Q: What does r2SCAN, quasi-harmonic to first order, at constant pressure, with the electrons' part, if any give for Mg4Nb2O9 (P-3c1)?
A: The Cp(300 K) from r2SCAN is 282 J/(mol K).

Task: estimate the r2SCAN result for ScMg₃Pt₃ (Cmmm).
Answer: energy above the ground-state hull 93 meV atom⁻¹, E_coh 4.62 eV per atom, density of states at the Fermi energy 0.35 per eV per atom, band-structure Sommerfeld coefficient γ_band 5.81 mJ/(mol K²), density 9.17 g/cc and ΔHf (incl. SOC) -0.848 eV per atom

Q: What does r2SCAN give for La₄ZnGaN (Cmcm)?
A: The energy above the ground-state hull is 53 meV atom⁻¹, the E_coh is 4.27 eV per atom, the density of states at the Fermi energy is 0.23 per eV per atom, the band-structure Sommerfeld coefficient γ_band is 3.85 mJ/(mol K²) and the density is 6.01 g/cc.

Task: estimate the r2SCAN, harmonic result for HfNbC₂ (R3̄m).
Answer: ω_upper/ω_lower of the lowest phonon gap (r2SCAN, 1 if none) 1.82, zero-point energy (r2SCAN) 69.1 meV atom⁻¹ and r²SCAN-calculated S_vib at 298 K 75.6 J/(mol K)

Task: estimate the r2SCAN result for Sc₃Zr₄Al (Immm).
Answer: energy above the ground-state hull 67 meV atom⁻¹, E_coh 4.90 eV per atom, density of states at the Fermi energy 0.80 per eV per atom, band-structure Sommerfeld coefficient γ_band 14.96 mJ/(mol K²) and density 4.78 g/cc

Q: What does r2SCAN give for Co3FeS4 (P-43m)?
A: The energy above the ground-state hull is 77 meV atom⁻¹, the E_coh is 4.28 eV per atom, the density of states at the Fermi energy is 0.37 per eV per atom, the band-structure Sommerfeld coefficient γ_band is 6.88 mJ/(mol K²) and the density is 4.13 g/cc.

Task: estimate the r2SCAN+DMFT at 600 K with a fixed double counting result for D011 NiAl₃.
Answer: proportion of states on the magnetic ions at the poorer edge of the DMFT band gap, defined as 0 if the gap is absent or set by a broad band 0.00 % and electronic heat capacity coefficient by DMFT 2.44 mJ/(mol K²)

Q: What does r2SCAN give for Na₂CeCdO₄ (P2/m)?
A: The CV,m at 50 K is 34.4 J/(mol K), the CV,m at 100 K is 89.6 J/(mol K), the CV,m at 200 K is 151.2 J/(mol K), the CV,m at 298 K is 173.6 J/(mol K), the CV,m at 600 K is 192.8 J/(mol K) and the CV,m at 1000 K is 196.8 J/(mol K).